First-principles data

At the r²SCAN level, Pt4TaHf3Si4 in Pm, no. 6 shows a unit cell volume of 188.9 Å³ and a number of atoms in the cell of 12.
According to GGA-PBEsol, Y6As2PSb3 in C2/m, no. 12 has a unit cell volume of 617.7 Å³ and a number of formula units Z of 2.
At the r²SCAN level, AlLiSe2 in Pna2_1, no. 33 shows a conventional cell volume of 372.5 Å³ and a number of formula units Z of 4.
According to PET-OMAD-S (machine-learned potential), SrBiNO2 in I4/mcm has a conventional cell volume (20 atoms) of 295.9 Å³.
At the rev-vdW-DF2 level, SnZnSe2 in P-6m2, no. 187 shows a cell volume (8 atoms) of 247.3 Å³ and a volume per atom of 30.91 Å³.
According to r²SCAN, In6Cu2CoNi6 in R-3, no. 148 has a unit cell volume (hexagonal axes, Z = 3) of 711.6 Å³.
According to r²SCAN50, PbHfSe3 in Pm-3m has a volume of the unit cell of 134.0 Å³ and a number of atoms in the cell of 5.
At the GFN1-xTB (tight binding) level, HfSi2N4 in I-42d (remark: doubtful: it relaxed to a cell whose proportions differ from the given one's by over 8%) shows a volume of the conventional unit cell (Z = 4) of 323.6 Å³.
At the WC level, Al in Pm-3n shows a unit-cell volume of 134.5 Å³, a number of atoms in the cell of 8 and a volume per atom of 16.81 Å³.
At the optB88-vdW level, Sc2CoPd in P4/mmm shows a unit cell volume (Z = 1) of 65.96 Å³.
According to r²SCAN+D3(BJ), AuCs3SeS in R3c, no. 161 has a unit cell volume (hexagonal axes) of 1498 Å³, a number of formula units Z of 6 and a volume per atom of 41.62 Å³.
According to r²SCAN+rVV10, C15H16BrNO5 in P-1 has a unit cell volume of 749.4 Å³ and a number of atoms in the cell of 76.
At the r²SCAN+rVV10 level, TlK2AsCl6 in R3, no. 146 shows a unit cell volume (hexagonal axes, Z = 3) of 912.0 Å³ and a volume per atom of 30.40 Å³.
According to GGA-PBE, Sc3BBi in Pm-3m, no. 221 has a cell volume V (5 atoms) of 103.1 Å³ and a volume per atom of 20.62 Å³.
According to r²SCAN, Rb3Ba70B24O72P23 in P-3m1, no. 164 has a cell volume V of 4360 Å³ and a number of formula units Z of 1.
At the HSE level, TbGeBi in Cmcm, no. 63 shows a volume of the conventional unit cell (Z = 4) of 307.1 Å³.
According to r²SCAN, CsAuClF2 in C2/m has a cell volume V of 546.5 Å³ and a number of formula units Z of 4.
According to r²SCAN, Al3MnTi3Ge2 in P-62m, no. 189 has a conventional cell volume of 139.2 Å³, a number of atoms in the cell of 9 and a volume per atom of 15.47 Å³.
At the GGA-PBEsol level, ScNbGe in P4/nmm shows a unit cell volume of 110.9 Å³, a number of atoms in the cell of 6 and a volume per atom of 18.48 Å³.
At the PET-OMat-S (machine-learned potential) level, Cd3SSe2 in I4/mmm, no. 139 shows a unit-cell volume (Z = 2) of 273.9 Å³.
At the LAK level, AlSiO3 in P-31m shows a unit cell volume of 108.0 Å³ and a number of atoms in the cell of 10.
At the r²SCAN level, Pd2WHfSi2 in Pmn2_1, no. 31 shows a conventional cell volume of 180.8 Å³ and a number of atoms in the cell of 12.
According to PET-MAD-S 1.6 (machine-learned potential), ZB GaAs has a cell volume V of 182.6 Å³ and a number of formula units Z of 4.
At the r²SCAN level, L10 FeNi in P4/mmm shows a volume of the unit cell (2 atoms) of 22.32 Å³.
At the r²SCAN level, Mg7Ni3O9 in P2/m shows a unit cell volume (Z = 1) of 179.0 Å³ and a volume per atom of 9.420 Å³.
At the GGA-PBEsol level, SnGeSi2O8 in Pm shows a unit cell volume of 111.4 Å³, a number of formula units Z of 1 and a volume per atom of 9.280 Å³.
At the r²SCAN+U level, ZrMnCa2O6 in P2_1/c, no. 14 shows a unit cell volume of 232.0 Å³ and a number of atoms in the cell of 20.
At the HSE03 level, Mo6WCo in C2/m, no. 12 (remark: not the ground state) shows a cell volume V of 242.0 Å³ and a number of atoms in the cell of 16.
According to r²SCAN, Lu3PbC in Pm-3m has a volume of the conventional unit cell (5 atoms) of 107.3 Å³.
At the PET-OMat-S+D3(BJ) (machine-learned potential) level, CaAl2Si2-type Mg2BaAs2 in P-3m1, no. 164 shows a conventional cell volume of 132.5 Å³ and a number of atoms in the cell of 5.
According to GGA-PBEsol, Pd4Sc3Li in Im-3m, no. 229 has a unit cell volume (Z = 2) of 264.0 Å³.
According to r²SCAN, Ni7Ta in Fm-3m, no. 225 (remark: doubtful) has a cell volume of 362.9 Å³, a number of formula units Z of 4 and a volume per atom of 11.34 Å³.